Formula; Space group; Functional; Result
PaNi2TeO8; Cmmm; r2SCAN+U; "principal component of the electric field gradient at the nickel site -3.16 ×10²¹ V/m²; electric field gradient asymmetry η at the nickel nucleus 0.01; absolute value of eQV_zz/h at the nickel nucleus 12.4 MHz; highest nuclear quadrupole resonance frequency of nickel 6.19 MHz; principal component of the electric field gradient at the tellurium site -13.1 ×10²¹ V/m²; electric field gradient asymmetry η at the tellurium nucleus 0.08"
BiSn6Ni; C2/m; DFT-r2SCAN; "principal component of the electric field gradient at the bismuth site 24.6 ×10²¹ V/m²; electric field gradient asymmetry η at the bismuth nucleus 0.61; absolute value of eQV_zz/h at the bismuth nucleus 251 MHz; highest nuclear quadrupole resonance frequency of bismuth 40.6 MHz"
Cu2UO10As2; C2/m; r2SCAN+U; "principal component of the electric field gradient at the copper site -17.7 ×10²¹ V/m²; electric field gradient asymmetry η at the copper nucleus 0.15; absolute value of eQV_zz/h at the copper nucleus 94.1 MHz; highest nuclear quadrupole resonance frequency of copper 47.2 MHz; principal component of the electric field gradient at the arsenic site -4.16 ×10²¹ V/m²; electric field gradient asymmetry η at the arsenic nucleus 0.81"
BiPt2BaSb; P2_1/m; r2SCAN+rVV10; "principal component of the electric field gradient at the barium site 4.14 ×10²¹ V/m²; electric field gradient asymmetry η at the barium nucleus 0.14; absolute value of eQV_zz/h at the barium nucleus 23.6 MHz; highest nuclear quadrupole resonance frequency of barium 11.8 MHz; principal component of the electric field gradient at the bismuth site -36.3 ×10²¹ V/m²; electric field gradient asymmetry η at the bismuth nucleus 0.32"
DySnGe; Cmcm; DFT-r2SCAN; "principal component of the electric field gradient at the tin site -17.7 ×10²¹ V/m²; electric field gradient asymmetry η at the tin nucleus 0.14; principal component of the electric field gradient at the germanium site -10.9 ×10²¹ V/m²; electric field gradient asymmetry η at the germanium nucleus 0.63; absolute value of eQV_zz/h at the germanium nucleus 51.8 MHz; highest nuclear quadrupole resonance frequency of germanium 8.34 MHz"
YZrCu4; Pmmm; DFT-r2SCAN; "principal component of the electric field gradient at the yttrium site 4.35 ×10²¹ V/m²; electric field gradient asymmetry η at the yttrium nucleus 0.14; principal component of the electric field gradient at the zirconium site -2.78 ×10²¹ V/m²; electric field gradient asymmetry η at the zirconium nucleus 0.10; absolute value of eQV_zz/h at the zirconium nucleus 11.8 MHz; highest nuclear quadrupole resonance frequency of zirconium 3.54 MHz"
In2ZnMg4Sr; R-3m; DFT-r2SCAN; "principal component of the electric field gradient at the strontium site -1.22 ×10²¹ V/m²; electric field gradient asymmetry η at the strontium nucleus 0.00; absolute value of eQV_zz/h at the strontium nucleus 9.02 MHz; highest nuclear quadrupole resonance frequency of strontium 1.50 MHz; principal component of the electric field gradient at the zinc site 1.78 ×10²¹ V/m²; electric field gradient asymmetry η at the zinc nucleus 0.00"
Pt2Pd3Mo2; C2/m; DFT-r2SCAN; "principal component of the electric field gradient at the molybdenum site 1.97 ×10²¹ V/m²; absolute value of eQV_zz/h at the molybdenum nucleus 1.05 MHz; highest nuclear quadrupole resonance frequency of molybdenum 0.315 MHz"
NpPaSr2S6; P2_1/c; r2SCAN+rVV10; "principal component of the electric field gradient at the strontium site -3.99 ×10²¹ V/m²; electric field gradient asymmetry η at the strontium nucleus 0.63; absolute value of eQV_zz/h at the strontium nucleus 29.4 MHz; highest nuclear quadrupole resonance frequency of strontium 4.74 MHz"
C15H10ClFO3S; P-1; r2SCAN+rVV10; "principal component of the electric field gradient at the sulfur site 1.38 ×10²¹ V/m²; electric field gradient asymmetry η at the sulfur nucleus 0.43; absolute value of eQV_zz/h at the sulfur nucleus 2.31 MHz; highest nuclear quadrupole resonance frequency of sulfur 1.19 MHz; principal component of the electric field gradient at the chlorine site 35.1 ×10²¹ V/m²; electric field gradient asymmetry η at the chlorine nucleus 0.10"
AuCu4Pd4; I4/mmm; DFT-r2SCAN; "principal component of the electric field gradient at the palladium site -1.06 ×10²¹ V/m²; absolute value of eQV_zz/h at the palladium nucleus 16.9 MHz; highest nuclear quadrupole resonance frequency of palladium 4.71 MHz; principal component of the electric field gradient at the copper site -1.17 ×10²¹ V/m²; electric field gradient asymmetry η at the copper nucleus 0.42"
Rb2NaInI4; P2/m; r2SCAN+rVV10; "principal component of the electric field gradient at the sodium site 0.13 ×10²¹ V/m²; electric field gradient asymmetry η at the sodium nucleus 0.01; absolute value of eQV_zz/h at the sodium nucleus 0.327 MHz; highest nuclear quadrupole resonance frequency of sodium 0.164 MHz; principal component of the electric field gradient at the indium site 0.97 ×10²¹ V/m²; electric field gradient asymmetry η at the indium nucleus 0.72"
RaAsH; R3m; r2SCAN+rVV10; "principal component of the electric field gradient at the radium site -0.69 ×10²¹ V/m²; electric field gradient asymmetry η at the radium nucleus 0.00; principal component of the electric field gradient at the arsenic site 27.7 ×10²¹ V/m²; electric field gradient asymmetry η at the arsenic nucleus 0.00; absolute value of eQV_zz/h at the arsenic nucleus 208 MHz; highest nuclear quadrupole resonance frequency of arsenic 104 MHz"
Sr2Ir2Al3; C2/m; DFT-r2SCAN; "principal component of the electric field gradient at the strontium site -10.9 ×10²¹ V/m²; electric field gradient asymmetry η at the strontium nucleus 0.41; absolute value of eQV_zz/h at the strontium nucleus 80.4 MHz; highest nuclear quadrupole resonance frequency of strontium 13.2 MHz"
KScCl4; Pbcn; r2SCAN+rVV10; "principal component of the electric field gradient at the potassium site 0.89 ×10²¹ V/m²; electric field gradient asymmetry η at the potassium nucleus 0.75; absolute value of eQV_zz/h at the potassium nucleus 1.30 MHz; highest nuclear quadrupole resonance frequency of potassium 0.706 MHz; principal component of the electric field gradient at the scandium site 1.34 ×10²¹ V/m²; electric field gradient asymmetry η at the scandium nucleus 0.17"
GdCeS3; Pnma; DFT-r2SCAN; "principal component of the electric field gradient at the gadolinium site -5.94 ×10²¹ V/m²; electric field gradient asymmetry η at the gadolinium nucleus 0.73; absolute value of eQV_zz/h at the gadolinium nucleus 182 MHz; highest nuclear quadrupole resonance frequency of gadolinium 99.1 MHz"
Sc5ZnSe4; I4/m; DFT-r2SCAN; "principal component of the electric field gradient at the zinc site -0.27 ×10²¹ V/m²; electric field gradient asymmetry η at the zinc nucleus 0.00; absolute value of eQV_zz/h at the zinc nucleus 0.796 MHz; highest nuclear quadrupole resonance frequency of zinc 0.239 MHz; principal component of the electric field gradient at the selenium site 1.99 ×10²¹ V/m²; electric field gradient asymmetry η at the selenium nucleus 0.90"
Au5Mg4Sc; P4/mmm; DFT-r2SCAN; "principal component of the electric field gradient at the scandium site -0.48 ×10²¹ V/m²; electric field gradient asymmetry η at the scandium nucleus 0.00; absolute value of eQV_zz/h at the scandium nucleus 2.55 MHz; highest nuclear quadrupole resonance frequency of scandium 0.547 MHz"
Co2Yb3H12; P-3m1; DFT-r2SCAN; "principal component of the electric field gradient at the cobalt site 0.71 ×10²¹ V/m²; electric field gradient asymmetry η at the cobalt nucleus 0.00; absolute value of eQV_zz/h at the cobalt nucleus 7.22 MHz; highest nuclear quadrupole resonance frequency of cobalt 1.55 MHz"
ZrLi6KO6; R-3m; DFT-r2SCAN; "principal component of the electric field gradient at the oxygen site 1.20 ×10²¹ V/m²; electric field gradient asymmetry η at the oxygen nucleus 0.32; absolute value of eQV_zz/h at the oxygen nucleus 0.740 MHz; highest nuclear quadrupole resonance frequency of oxygen 0.218 MHz"
BaVS3; Cc; DFT-r2SCAN; "principal component of the electric field gradient at the barium site -3.26 ×10²¹ V/m²; electric field gradient asymmetry η at the barium nucleus 0.66; absolute value of eQV_zz/h at the barium nucleus 18.6 MHz; highest nuclear quadrupole resonance frequency of barium 9.97 MHz; principal component of the electric field gradient at the vanadium site 8.90 ×10²¹ V/m²; electric field gradient asymmetry η at the vanadium nucleus 0.16"
Sn4Cu2TiZr; P4mm; DFT-r2SCAN; "principal component of the electric field gradient at the zirconium site -1.53 ×10²¹ V/m²; electric field gradient asymmetry η at the zirconium nucleus 0.00; absolute value of eQV_zz/h at the zirconium nucleus 6.53 MHz; highest nuclear quadrupole resonance frequency of zirconium 1.96 MHz; principal component of the electric field gradient at the titanium site -1.86 ×10²¹ V/m²; electric field gradient asymmetry η at the titanium nucleus 0.00"
Al4FeCa; Pmma; DFT-r2SCAN; "principal component of the electric field gradient at the calcium site 1.88 ×10²¹ V/m²; electric field gradient asymmetry η at the calcium nucleus 0.87; absolute value of eQV_zz/h at the calcium nucleus 1.86 MHz; highest nuclear quadrupole resonance frequency of calcium 0.365 MHz; principal component of the electric field gradient at the iron site -3.75 ×10²¹ V/m²; electric field gradient asymmetry η at the iron nucleus 0.99"
Rh4RuV3; Amm2; DFT-r2SCAN; "principal component of the electric field gradient at the ruthenium site -2.48 ×10²¹ V/m²; electric field gradient asymmetry η at the ruthenium nucleus 0.45; absolute value of eQV_zz/h at the ruthenium nucleus 27.5 MHz; highest nuclear quadrupole resonance frequency of ruthenium 7.96 MHz"